Ti2IrPt in Cmmm, orthorhombic was studied in DFT (r2SCAN), where its 3d-projected local density of states at the Fermi level per eV per titanium atom equals 0.98, its 5d-projected local density of states at the Fermi level per eV per iridium atom equals 0.25 and its 5d-projected local density of states at the Fermi level per eV per platinum atom equals 0.21.

LiLuTeS in P3m1, trigonal was studied in hybrid DFT (HSE06), where its computed bandgap energy equals 2.48 eV.

C10H12BrNO4 in P-1, triclinic was studied in r2SCAN+rVV10, where its main component Vzz of the EFG tensor at N equals -2.42 ×10²¹ V/m², its electric field gradient asymmetry η at the nitrogen nucleus equals 0.08, its absolute value of eQV_zz/h at the nitrogen nucleus equals 1.20 MHz, its highest pure quadrupole resonance frequency of nitrogen equals 0.924 MHz, its main component Vzz of the EFG tensor at Br equals 73.6 ×10²¹ V/m² and its electric field gradient asymmetry η at the bromine nucleus equals 0.01.

Within OFR2, HfZrO in P3m1, trigonal is found to have a density of electronic states g(E) within roughly 0.2 eV on either side of the Fermi level of 0.267 states/eV per atom and an average electron speed at the Fermi level of 5.746 10⁵ m/s.